Computed values

crystal  space group  case  theory  remark  result
intermetallic La3Rh7Pt2  R-3m, No. 166  -  r2SCAN meta-GGA  -  La 5d partial density of states at the Fermi level per eV per La atom 0.26; La 4f partial density of states at the Fermi level per eV per La atom 0.050; Rh 4d partial density of states at the Fermi level per eV per Rh atom 0.82; Pt 5d partial density of states at the Fermi level per eV per Pt atom 0.46
LiBO2  Cc  -  r2SCAN meta-GGA  -  elastic shear modulus 122 GPa; E-modulus 295 GPa
CsHS3  P21, No. 4  -  r²SCAN+rVV10  -  volume 26.6 Å^3/atom
Sr2LaY2Se4I2  R-3m, No. 166  -  r²SCAN+rVV10  -  magnetization M 0.00 μB per atom
Sr2Zn5Si3  P4mm  -  r2SCAN meta-GGA  -  Re εr at 633 nm wavelength 7.7; ε″(633 nm) 19
gadolinium tantalum oxide (GdTaO4)  I41/a, No. 88  -  r2SCAN meta-GGA  -  hole effective mass in the ab plane 2.4 m_e; hole mass parallel to the c-axis 6.5 m_e
magnesium hafnium oxide (MgHfO3)  P4mm, No. 99  -  PBE0  -  theoretical lowest direct bandgap 4.545 eV
GaAl3N2Sb2  P3m1, No. 156  -  HSE06 hybrid DFT  -  softest optical mode frequency at q = 0 (negative if unstable) -32.50 cm^-1
LaAsS  Pnma, No. 62  dilute-limit P incorporation  r2SCAN meta-GGA  it replaces As; with a chemical potential of -0.42 eV for the replaced atom  solution energy relative to the elemental solute -0.23 eV
Zn3As2O6  P21/c  -  r²SCAN with spin–orbit coupling  -  hole-band spin splitting 0.00 meV; linear spin-splitting coefficient for holes 0.00 eV Å; conduction-band spin splitting 0.00 meV; SOC-induced spin-splitting parameter α (conduction band) 0.00 eV Å
Er2Co12P7  P-6  -  r2SCAN meta-GGA  -  plasma energy ħω_p 1.39 eV; rms band velocity at the Fermi level 1.47 ×10⁵ m/s; ρλ 39.9 ×10⁻¹⁶ Ω m²; min. plasma freq. 1.09 eV; max. plasma freq. 1.85 eV; ρ × λ (best axis) 21.6 ×10⁻¹⁶ Ω m²
intermetallic Y3Sc  Pmm2, No. 25  -  r2SCAN meta-GGA  -  per-atom electron population of the occupied Y(4d) states 2.1; band center ε_4d − EF of occupied Y states -1.01 eV; per-atom electron population of the occupied Sc(3d) states 1.7; band center ε_3d − EF of occupied Sc states -0.83 eV
chalcopyrite-type NaPN2  -  -  the Bethe-Salpeter equation (on r²SCAN's bands)  -  Eb^BSE (lowest singlet exciton) 0.739 eV; first bright exciton energy above S1 0.000 meV; energy difference ΔE between the first non-dark singlet state and the lowest singlet state 0.000 meV; total oscillator strength of the lowest bright exciton 3.50 per nm³; oscillator strength of the first bright exciton along its strongest polarization direction 5.2 per nm³; singlet–triplet energy gap ΔEST 177.3 meV
monoclinic ZnSiO3 pyroxene  -  -  r2SCAN meta-GGA  -  elastic modulus c46 14.3 GPa
Cu7Ag  C2/m  -  r2SCAN meta-GGA  -  Cu 3d partial density of states at the Fermi level per eV per Cu atom 0.095; Ag 4d partial density of states at the Fermi level per eV per Ag atom 0.050
Cd3Zn2TeSe4  Imm2  -  r²SCAN with spin–orbit coupling  The undoped crystal's own electrons and holes change the coefficient by 10 μV/K or more up to 10¹⁸ per cm³ at 900 K, and the second set's often at heavier doping and lower temperature too. Those values hang on the gap, and on giving electrons and holes the same relaxation time. r2SCAN usually makes a gap too narrow. HSE06 gives these bands a gap of 1.21 eV  undoped thermopower S at 600 K with relaxation time inversely proportional to the DOS -664 μV/K; undoped thermopower S at 900 K with relaxation time inversely proportional to the DOS -442 μV/K
calcium chromium fluoride (CaCrF6)  R-3, No. 148  -  HSE06 hybrid DFT  -  magnetization M 0.00 μB per atom
strontium iridium copper germanide (SrIrCuGe2)  I-4m2, No. 119  -  r2SCAN meta-GGA  -  N(EF) including spin-orbit coupling 0.44 per eV per atom
Sc2(SeO3)2(SeO4)  P21/c, No. 14  F on the O site, site 4e at 0.23 0.53 0.48  r²SCAN with HSE06 band edges  -  ε(+1/0) − Ev 2.70 eV; Ec − ε(+1/0) 2.96 eV; ε(0/-1) − Ev 3.33 eV; Ec − ε(0/-1) 2.33 eV
TiOS  I4/m  temperature: 300  Boltzmann equation in r²SCAN+rVV10  -  mean phonon thermal conductivity κph at 300 K calculated using r2SCAN with van der Waals corrections 3.45 W/(m K); lowest directional κL at 300 K (r2SCAN, phonon BTE) 2.64 W/(m K); ratio of maximum to minimum directional lattice thermal conductivity at 300 K from the Boltzmann transport equation with the r2SCAN functional 1.92; average phonon broadening relative to mode frequency at 300 K from the BTE with the r2SCAN functional 5.30 %; Wigner coherence term as a fraction of the total lattice thermal conductivity at 300 K (r2SCAN, Boltzmann transport) 16.00 %
barium hafnium ruthenium oxide (Ba3HfRu2O9)  P63/mmc, No. 194  -  r2SCAN meta-GGA  -  Ba 5d partial density of states at the Fermi level per eV per Ba atom 0.017; Hf 5d partial density of states at the Fermi level per eV per Hf atom 0.030; Ru 4d partial density of states at the Fermi level per eV per Ru atom 0.67; O 2p partial density of states at the Fermi level per eV per O atom 0.069
InVI2F  P4/mmm, No. 123  -  r²SCAN+U+rVV10  -  effective mass of electrons in the (001) plane 0.27 m_e; electron effective mass me* along the c direction 0.16 m_e
TlIO2Cl2  Cmcm, No. 63  -  r²SCAN+rVV10  -  volume 25.3 Å^3/atom
Sc4SiAsSe2  P2/m, No. 10  -  r2SCAN meta-GGA  -  silicon electric field gradient (Vzz) 0.26 ×10²¹ V/m²; Si quadrupolar asymmetry parameter ηQ 0.77; arsenic electric field gradient (Vzz) 0.25 ×10²¹ V/m²; As quadrupolar asymmetry parameter ηQ 0.64; magnitude of e²qQ/h at the As site 1.90 MHz; highest zero-field quadrupole resonance frequency of the As nuclei 1.01 MHz